First-principles data

formula  symmetry  theory  result
Sr2LaMn2O7  I4mm  r²SCAN+U  incompressibility 154 GPa
triclinic C6H5NO5S  P-1  r²SCAN+rVV10  C24 6.4 GPa; C25 2.2 GPa; C26 7.0 GPa; C34 5.3 GPa; C35 5.6 GPa; C36 2.6 GPa
orthorhombic GaHo3S6  Cmc2_1  r2SCAN  maximum longitudinal piezoelectric stress coefficient 0.13 C/m2; longitudinal piezoelectric d constant maximised over direction 1.5 pC/N; maximum shear piezoelectric charge constant 2.7 pC/N; magnitude of d_h 0.9 pC/N; maximum longitudinal piezoelectric voltage coefficient 13.4 mV m/N; maximum k_t² 0.1 %
antiperovskite K3AuO (110)/Ruddlesden-Popper Ba2ZrS4 (001)  -  r²SCAN+rVV10  interfacial work of separation 0.73 J m⁻²; closest atomic contact across the interface 2.39 Å; interface dipole -2.81 eV
LiTiPdGa  F-43m  PBEsol  formation enthalpy -0.60 eV atom⁻¹
Nb (110) bonded to polar orthorhombic hafnia-type HfO2 (100)  -  r²SCAN+rVV10  separation between the metal and substrate slabs 1.43 Å
tetragonal Ca2InNSr  P4/mmm  r²SCAN+rVV10  absolute value of the nuclear quadrupole coupling constant of calcium 9.30 MHz; position of the highest-frequency peak in the calcium NQR spectrum 1.99 MHz; electric field gradient V_zz at In -12.0 ×10²¹ V/m²; In quadrupolar asymmetry parameter η_Q 0.84; absolute value of the nuclear quadrupole coupling constant of indium 224 MHz; position of the highest-frequency peak in the indium NQR spectrum 35.1 MHz
La2S2HF  P-6m2  PBEsol  lowest q = 0 optical phonon frequency ν_opt (minus sign if imaginary) 90.59 1/cm; average high-frequency dielectric constant 6.755; static refractive index n(0) averaged over directions 2.599; birefringence (n_e − n_o) -0.022
monoclinic rubidium carbonate  P2_1/c  r2SCAN  m_e* 0.58 m0
tetragonal Al4Au2LaSi  P4/nmm  r2SCAN  nearest-neighbour bond length d(Au–Si) 2.48 Å; nearest-neighbour bond length d(Au–Al) 2.57 Å; nearest-neighbour bond length d(La–Si) 3.29 Å
rhombohedral F6IrSr  R-3  r²SCAN and HSE06  strongest IR peak position 542 1/cm; integrated molar absorption coefficient of the strongest IR band 931 km/mol; sum of IR intensities 1849 km/mol; highest LO frequency of the IR-active modes 635 1/cm
CoReF6  R-3  r²SCAN+U shifted to the HSE06 gap  photon energy hν at the 1 per micron onset of direct absorption 4.46 eV; computed absorption threshold measured from the band-gap energy 0.48 eV; photon energy hν at the 10 per micron onset of direct absorption 4.49 eV; direct-transition absorption coefficient α(589 nm) 0.00 per μm; ideal PCE at 0.5 μm absorber thickness (direct transitions only) 0.0 %